Calculations on Sn4GaCu3Ba2 (P-4m2) with r2SCAN yield a volume-normalised absorption cross-section of a small spherical particle in water over 400–700 nm of 16 μm²/μm³ and a volume-normalised absorption cross-section of a small spherical particle in water over 700–1350 nm of 7.7 μm²/μm³. With r2SCAN, we obtain for CuVTi2N (P4/mmm) a volume-normalised absorption cross-section of a small spherical particle in water over 400–700 nm of 14 μm²/μm³ and a volume-normalised absorption cross-section of a small spherical particle in water over 700–1350 nm of 4.0 μm²/μm³. Calculations on Hf3Fe2Pd (P4/mmm) with r2SCAN yield a volume-normalised absorption cross-section of a small spherical particle in water over 400–700 nm of 14 μm²/μm³ and a volume-normalised absorption cross-section of a small spherical particle in water over 700–1350 nm of 6.4 μm²/μm³. With r2SCAN, we obtain for CoV3Ti2 (R-3m) a volume-normalised absorption cross-section of a small spherical particle in water over 400–700 nm of 12 μm²/μm³ and a volume-normalised absorption cross-section of a small spherical particle in water over 700–1350 nm of 2.8 μm²/μm³. Calculations on C14 Laves phase Tc2Sc (P6_3/mmc) with r2SCAN yield a volume-normalised absorption cross-section of a small spherical particle in water over 400–700 nm of 11 μm²/μm³ and a volume-normalised absorption cross-section of a small spherical particle in water over 700–1350 nm of 3.0 μm²/μm³. With r2SCAN, we obtain for V4C3 (R-3m) a volume-normalised absorption cross-section of a small spherical particle in water over 400–700 nm of 12 μm²/μm³ and a volume-normalised absorption cross-section of a small spherical particle in water over 700–1350 nm of 3.3 μm²/μm³. Calculations on GaCoSc2C (P4/mmm) with r2SCAN yield a volume-normalised absorption cross-section of a small spherical particle in water over 400–700 nm of 16 μm²/μm³ and a volume-normalised absorption cross-section of a small spherical particle in water over 700–1350 nm of 5.4 μm²/μm³. Calculations on In3Cu2PtLa3 (P-62m) with r2SCAN yield a volume-normalised absorption cross-section of a small spherical particle in water over 400–700 nm of 16 μm²/μm³ and a volume-normalised absorption cross-section of a small spherical particle in water over 700–1350 nm of 5.7 μm²/μm³. With r2SCAN, we obtain for Zr2CuIn (I4/mmm) a volume-normalised absorption cross-section of a small spherical particle in water over 400–700 nm of 15 μm²/μm³ and a volume-normalised absorption cross-section of a small spherical particle in water over 700–1350 nm of 5.7 μm²/μm³. With r2SCAN, we obtain for Al3AuCuNiZr3 (P-6) a volume-normalised absorption cross-section of a small spherical particle in water over 400–700 nm of 15 μm²/μm³ and a volume-normalised absorption cross-section of a small spherical particle in water over 700–1350 nm of 4.8 μm²/μm³. Calculations on SnSiP3 (Pnma) with r2SCAN yield a volume-normalised absorption cross-section of a small spherical particle in water over 400–700 nm of 9.7 μm²/μm³ and a volume-normalised absorption cross-section of a small spherical particle in water over 700–1350 nm of 3.7 μm²/μm³. With r2SCAN, we obtain for Sr2Pt3AuGe4 (P-4m2) a volume-normalised absorption cross-section of a small spherical particle in water over 400–700 nm of 28 μm²/μm³ and a volume-normalised absorption cross-section of a small spherical particle in water over 700–1350 nm of 5.3 μm²/μm³. Calculations on Ga8Cu3Ca3 (Immm) with r2SCAN yield a volume-normalised absorption cross-section of a small spherical particle in water over 400–700 nm of 12 μm²/μm³ and a volume-normalised absorption cross-section of a small spherical particle in water over 700–1350 nm of 4.0 μm²/μm³. With r2SCAN, we obtain for ZrCo6Ge6 (P6/mmm) a volume-normalised absorption cross-section of a small spherical particle in water over 400–700 nm of 12 μm²/μm³ and a volume-normalised absorption cross-section of a small spherical particle in water over 700–1350 nm of 6.0 μm²/μm³. Calculations on Y4MgAg2Au (R-3m) with r2SCAN yield a volume-normalised absorption cross-section of a small spherical particle in water over 400–700 nm of 26 μm²/μm³ and a volume-normalised absorption cross-section of a small spherical particle in water over 700–1350 nm of 8.2 μm²/μm³. With r2SCAN, we obtain for Ga6Pd7Zr4 (Im-3m) a volume-normalised absorption cross-section of a small spherical particle in water over 400–700 nm of 15 μm²/μm³ and a volume-normalised absorption cross-section of a small spherical particle in water over 700–1350 nm of 6.2 μm²/μm³. With r2SCAN, we obtain for BaAgAu2Zn2 (P-3m1) a volume-normalised absorption cross-section of a small spherical particle in water over 400–700 nm of 25 μm²/μm³ and a volume-normalised absorption cross-section of a small spherical particle in water over 700–1350 nm of 3.9 μm²/μm³. With r2SCAN, we obtain for In3Ag2Y2 (C2/m) a volume-normalised absorption cross-section of a small spherical particle in water over 400–700 nm of 18 μm²/μm³ and a volume-normalised absorption cross-section of a small spherical particle in water over 700–1350 nm of 5.2 μm²/μm³. With r2SCAN, we obtain for ScBiLaO2 (Cmcm) a volume-normalised absorption cross-section of a small spherical particle in water over 400–700 nm of 13 μm²/μm³ and a volume-normalised absorption cross-section of a small spherical particle in water over 700–1350 nm of 18 μm²/μm³. Calculations on TlPr3 (Pm-3m) with r2SCAN yield a volume-normalised absorption cross-section of a small spherical particle in water over 400–700 nm of 19 μm²/μm³ and a volume-normalised absorption cross-section of a small spherical particle in water over 700–1350 nm of 4.0 μm²/μm³. With r2SCAN, we obtain for Cu5Rh (Cmmm) a volume-normalised absorption cross-section of a small spherical particle in water over 400–700 nm of 17 μm²/μm³ and a volume-normalised absorption cross-section of a small spherical particle in water over 700–1350 nm of 3.8 μm²/μm³. Calculations on Ag2SrSi2 (I4/mmm) with r2SCAN yield a volume-normalised absorption cross-section of a small spherical particle in water over 400–700 nm of 18 μm²/μm³ and a volume-normalised absorption cross-section of a small spherical particle in water over 700–1350 nm of 12 μm²/μm³. Calculations on OsW2B2 (Pnnm) with r2SCAN yield a volume-normalised absorption cross-section of a small spherical particle in water over 400–700 nm of 11 μm²/μm³ and a volume-normalised absorption cross-section of a small spherical particle in water over 700–1350 nm of 3.6 μm²/μm³. Calculations on AlInAu2La (P4/nmm) with r2SCAN yield a volume-normalised absorption cross-section of a small spherical particle in water over 400–700 nm of 22 μm²/μm³ and a volume-normalised absorption cross-section of a small spherical particle in water over 700–1350 nm of 6.3 μm²/μm³. Calculations on La3Cu2Ga4 (C2/m) with r2SCAN yield a volume-normalised absorption cross-section of a small spherical particle in water over 400–700 nm of 18 μm²/μm³ and a volume-normalised absorption cross-section of a small spherical particle in water over 700–1350 nm of 6.0 μm²/μm³. With r2SCAN, we obtain for AlCoFeSi (Pmmm) a volume-normalised absorption cross-section of a small spherical particle in water over 400–700 nm of 15 μm²/μm³ and a volume-normalised absorption cross-section of a small spherical particle in water over 700–1350 nm of 5.5 μm²/μm³. With r2SCAN+rVV10, we obtain for Sn3AsTeS (P2_1/m) a volume-normalised absorption cross-section of a small spherical particle in water over 400–700 nm of 14 μm²/μm³ and a volume-normalised absorption cross-section of a small spherical particle in water over 700–1350 nm of 5.6 μm²/μm³. With r2SCAN, we obtain for Al5Ga (P-3m1) a volume-normalised absorption cross-section of a small spherical particle in water over 400–700 nm of 2.5 μm²/μm³ and a volume-normalised absorption cross-section of a small spherical particle in water over 700–1350 nm of 0.87 μm²/μm³. With r2SCAN, we obtain for HfZrCSe (P-6m2) a volume-normalised absorption cross-section of a small spherical particle in water over 400–700 nm of 21 μm²/μm³ and a volume-normalised absorption cross-section of a small spherical particle in water over 700–1350 nm of 5.4 μm²/μm³. With r2SCAN, we obtain for YIr2P (I41/amd) a volume-normalised absorption cross-section of a small spherical particle in water over 400–700 nm of 13 μm²/μm³ and a volume-normalised absorption cross-section of a small spherical particle in water over 700–1350 nm of 4.7 μm²/μm³. Calculations on YAl (Cmcm) with r2SCAN yield a volume-normalised absorption cross-section of a small spherical particle in water over 400–700 nm of 19 μm²/μm³ and a volume-normalised absorption cross-section of a small spherical particle in water over 700–1350 nm of 4.5 μm²/μm³. With r2SCAN, we obtain for Ca2Zn2Ga3 (C2/m) a volume-normalised absorption cross-section of a small spherical particle in water over 400–700 nm of 14 μm²/μm³ and a volume-normalised absorption cross-section of a small spherical particle in water over 700–1350 nm of 5.3 μm²/μm³.